DFT results

Task: estimate the r²SCAN result for SmAgUO5 in P21/c.
Answer: volume 14.6 Å³ per atom